| compound | space group | case | functional | remark | result |
|---|---|---|---|---|---|
| KNa2ZrF8 | #10 | - | r²SCAN | - | ⟨V_Bader⟩(K) 19.2 Å3; ⟨V_Bader⟩(Na) 8.7 Å3; ⟨V_Bader⟩(Zr) 9.8 Å3; ⟨V_Bader⟩(F) 16.7 Å3 |
| amorphous scandium-oxygen (40 at.% Sc and 60 at.% O) | - | electrons trapped by the film itself | HSE06 | this method missed its lab check; a learned potential made the glass | 1σ site-to-site variation in the vertical trap level above E_V, charge state change -1 to 0 0.22 eV; 1σ site-to-site variation in the vertical trap level above E_V, charge state change -2 to -1 0.28 eV |
| La3Cu4Sn4 | #71 | - | r²SCAN | - | absorption cross section per particle volume (C_abs/V) for a small sphere immersed in water, 400 to 700 nm 13 μm²/μm³; absorption cross section per particle volume (C_abs/V) for a small sphere immersed in water, 700 to 1350 nm 4.5 μm²/μm³ |
| GaAlS3 | #36 | (010) slab | r²SCAN+rVV10 | - | E_surf 0.1 J m-2 |
| Rb2Cd2PuTe4 | C2/m | - | r²SCAN+rVV10 | - | calculated bandgap 0.0 eV |
| CsScTe2 | R-3m | - | HSE06 | - | V/N 36 Å3/atom |
| SiC | #186 | H interstitial (H_i) | HSE06 | - | charge-state transition level (-/+) referenced to the VBM 1.82 eV; charge-state transition level (-/+) under the CBM 1.05 eV |
| Pt2Se3Te | #12 | isolated sheet, 2 layers | HSE06 | doubtful: this k-mesh is coarse for a metal | VBM depth below vacuum 5.0 eV |
| Ba2TmCu3O7 | Pmmm | (011) surface, ending in half a plane of Ba over Cu | r²SCAN | - | E_vac − E_F 3.9 eV |
| CCl3F3Si | C2/m | - | BEEF-vdW | - | calculated smallest direct gap 6.391 eV |
| Ni7Cu | #225 | u: 6.0, double counting: fixed, bands: pbesol, kelvin: 600 | PBEsol+DMFT at 600 K with U = 6 eV and a fixed double counting | - | percentage of magnetic-ion-derived states at the poorer edge of the DMFT gap E_g, reported as 0 if E_g is zero or set by a wide band 0.00 % |
| rhombohedral Ga2O3(10-11) grown on rhombohedral KLaTe2(10-14) | - | - | r²SCAN+rVV10 | - | work per unit area to separate the interface into two free surfaces 0.83 J m-2; shortest interfacial contact distance 2.32 Å; interface dipole (ID) 1.21 eV |
| Pm-3m TiRu(111) on Pnma La2TiO5(001) | - | - | r²SCAN+rVV10 | this method failed a lab check: work of separation | work per unit area to separate the interface into two free surfaces 2.30 J m-2 |
| Cu2WO4 | P-1 | - | r²SCAN | without LO-TO splitting | highest optical phonon frequency at Γ 928 cm⁻¹ |
| Fe4RhIr | #12 | - | r²SCAN | - | single-crystal elastic constant C44 123 GPa; single-crystal elastic constant C55 108 GPa; single-crystal elastic constant C66 130 GPa; single-crystal elastic constant C15 -34.5 GPa; single-crystal elastic constant C25 2.7 GPa; single-crystal elastic constant C35 28.6 GPa |
| NaLuPo2 | #166 | +0.8% uniaxial strain along [11-20] | WC | - | calculated smallest direct gap 1.210 eV |
| CuNi4InSe8 | F-43m | - | r²SCAN | - | magnetic moment on the copper atom -0.08 μB; magnetic moment on the nickel atom 0.92 μB; magnetic moment on the indium atom 0.03 μB |
| Nb2WMo | Pmmm | - | vdW-DF2 | - | wavenumber of the lowest-lying optical phonon at the Brillouin zone centre (negative if imaginary) 143.0 cm⁻¹ |
| RhVS3 | #148 | - | r²SCAN+rVV10 | - | formation energy from the elements -0.9 eV/atom |
| LiPd2Sn2 | #164 | - | r²SCAN | - | Drude plasma energy ħΩ_p 5.59 eV; r.m.s. Fermi speed 9.41 ×10⁵ m/s; ρ_0λ product 15.1 ×10⁻¹⁶ Ω m²; lowest plasma frequency ω_p 5.30 eV; max. plasma freq. 6.12 eV; product of resistivity and electron mean free path along the most favourable axis 12.8 ×10⁻¹⁶ Ω m² |
| La2YC6 | #12 | - | r²SCAN | - | 450 nm reflectance 19 %; 550 nm reflectance 71 %; 633 nm reflectance 85 %; 650 nm reflectance 86 % |
| BeSb2 | #15 | - | r²SCAN+rVV10 | - | elastic shear modulus 37.5 GPa; E-modulus 92.4 GPa; Poisson's ratio (μ) 0.23; calculated density 5.41 g/cm^3; bulk modulus 57.3 GPa; universal anisotropy index A^U 0.31 |
| Ca6Zn5Ga | #65 | neutral vacant Ca site (Va_Ca) (next to 1 Ga and 7 Zn), 36-atom cell, from the pure elements | HSE06 | doubtful: it includes the strain energy of another functional's geometry | defect formation enthalpy ΔH_f 1.4 eV |
| Ca3Pt2Zn9 | #71 | - | r²SCAN | - | calculated electronic band gap E_g with SOC included 0.00 eV |
| Hf3N | #167 | - | r²SCAN | - | net magnetic moment μ 0.0 Bohr magnetons per atom |
| BaMgCu | P4/nmm | (100) surface, 8.7 Å film | PBEsol | - | calculated bandgap 0.0 eV |
| La2Hf2O5Te2 | #139 | - | r²SCAN+rVV10 and r²SCAN | - | Frohlich constant for electrons 1.42; polaronic binding energy of a conduction electron 75 meV; conduction-band polaron mass 0.77 m0 |
| M-GdNbO4 | - | (110) slab | r²SCAN | on (110), C next to Gd, H to O | DFT-r2SCAN energy of side-by-side CH4 dissociation products 1.23 eV |
| ScPd6Sb | P4/mmm | - | PBEsol + SOC | - | electron–phonon coupling constant λ 0.22; partial λ of the lowest three phonon branches relative to λ_tot 35 %; T_c 0.00 K; anisotropic T_c 0.00 K; Sommerfeld constant γ including the electron-phonon factor (1 + λ) 6.2 mJ/(K² mol of formula units); total density of states at E_F (spin up + spin down) 0.27 per eV per atom |
| Ag2BeSiS4 | #82 | - | HSE06 | - | calculated minimum direct band gap 3.53 eV; calculated density 4.12 g/cm^3; signed distance to the hull of all other phases (positive above) 0 meV per atom |
| La6As3PSe2 | #12 | - | r²SCAN+rVV10 | - | single-crystal elastic constant C44 74.0 GPa; single-crystal elastic constant C55 36.4 GPa; single-crystal elastic constant C66 32.2 GPa; single-crystal elastic constant C15 19.7 GPa; single-crystal elastic constant C25 -10.3 GPa; single-crystal elastic constant C35 -7.9 GPa |
| CdZnO2 | #31 | - | r²SCAN | - | mean polar LO phonon energy 59 meV |